- melt-quenched amorphous Zn20Ga9.2Sn6W4.8O60.1: r2SCAN+rVV10 (remark: a learned potential made the glass) vibrational entropy at 300 K 2.60 k_B per atom, E_ZPE 65.9 meV atom⁻¹
- TaOF3 (tantalum oxytrifluoride) (No. 63): r2SCAN+rVV10 vibrational entropy at 50 K 10.5 J/(mol K), vibrational entropy at 100 K 34.5 J/(mol K), vibrational entropy at 200 K 81.0 J/(mol K), vibrational entropy at 298 K 118.0 J/(mol K), vibrational entropy at 600 K 194.0 J/(mol K), vibrational entropy at 1000 K 255.0 J/(mol K)
- Cu4Mg3Y2 (No. 12): DFT (r2SCAN) energy above the ground-state hull 57 meV atom⁻¹, cohesive energy per atom 3.36 eV/atom, N(EF) 0.49 per eV per atom, bare Sommerfeld coefficient 10.35 mJ/(mol K²), crystallographic density Dx 4.87 g/cm^3
- Bi2BaO5 (No. 63): DFT (r2SCAN) energy above the ground-state hull 79 meV atom⁻¹, cohesive energy per atom 4.19 eV/atom, N(EF) 0.06 per eV per atom, bare Sommerfeld coefficient 1.04 mJ/(mol K²), crystallographic density Dx 7.46 g/cm^3, formation enthalpy with spin-orbit coupling -1.466 eV/atom
- InAuPt (No. 26): DFT (r2SCAN) energy above the ground-state hull 62 meV atom⁻¹, cohesive energy per atom 4.19 eV/atom, N(EF) 0.29 per eV per atom, bare Sommerfeld coefficient 2.07 mJ/(mol K²), crystallographic density Dx 13.41 g/cm^3, formation enthalpy with spin-orbit coupling -0.337 eV/atom
- Hf3GeO8 (No. 121): r2SCAN+rVV10, harmonic r2SCAN ratio of the top to the bottom of the first phonon gap (1 if gapless) 1.02, r2SCAN zero-point vibrational energy 72.6 meV atom⁻¹, vibrational entropy S_vib at 298 K (r2SCAN) 221 J/(mol K)
- Ga5Rh6Ta (No. 65): DFT (r2SCAN) energy above the ground-state hull 24 meV atom⁻¹, cohesive energy per atom 5.27 eV/atom, N(EF) 0.31 per eV per atom, bare Sommerfeld coefficient 8.8 mJ/(mol K²), crystallographic density Dx 11.34 g/cm^3, formation enthalpy with spin-orbit coupling -0.698 eV/atom
- Y2Pd3Sn5 (Cmc21): DFT (r2SCAN) energy above the ground-state hull 10 meV atom⁻¹, cohesive energy per atom 4.38 eV/atom, N(EF) 0.42 per eV per atom, bare Sommerfeld coefficient 9.8 mJ/(mol K²), crystallographic density Dx 8.25 g/cm^3, formation enthalpy with spin-orbit coupling -0.688 eV/atom
- wurtz-stannite CdLi2GeO4: DFT (r2SCAN) bulk modulus at 0 K 75 GPa, bulk modulus at 300 K 74 GPa, constant-pressure heat capacity at 300 K 149.6 J/(mol K), heat capacity per unit mass at 300 K 0.570 J g⁻¹ K⁻¹
- Cu2AgPSe4 (No. 121): r2SCAN, harmonic r2SCAN ratio of the top to the bottom of the first phonon gap (1 if gapless) 1.72, r2SCAN zero-point vibrational energy 28.5 meV atom⁻¹, vibrational entropy S_vib at 298 K (r2SCAN) 310.4 J/(mol K)
- Au8Ag2Cu (No. 12): DFT (r2SCAN) energy above the ground-state hull 18 meV atom⁻¹, cohesive energy per atom 3.40 eV/atom, N(EF) 0.28 per eV per atom, bare Sommerfeld coefficient 7.2 mJ/(mol K²), crystallographic density Dx 16.49 g/cm^3, formation enthalpy with spin-orbit coupling -0.040 eV/atom
- In2CoLa8 (No. 12): DFT (r2SCAN) energy above the ground-state hull 23 meV atom⁻¹, cohesive energy per atom 4.01 eV/atom, N(EF) 0.91 per eV per atom, bare Sommerfeld coefficient 23.6 mJ/(mol K²), crystallographic density Dx 6.77 g/cm^3